Simulation summary

formula	symmetry	theory	magnetic moment [μB per formula unit]
ZrB12	Fm-3m	r²SCAN	0.00
cubic cobalt aluminum silicide (Co3Al3Si4)	Im-3m	PBEsol	0.00
monoclinic potassium yttrium plutonium oxide (K3YPu2O9)	C2	r2SCAN+U	0.00
tetragonal iridium copper germanide (IrCuGe4)	I4/mcm	r²SCAN	0.00